Computed values

Within DFT-PBEsol, osmium (space group P63/mmc) is found to have a conventional cell volume (2 atoms) of 27.81 Å³.

WCoNiSi6 (space group P3m1) was studied in MACE-MPA-0 (machine-learned potential), where its conventional cell volume (9 atoms) equals 124.9 Å³ and its volume per atom equals 13.88 Å³.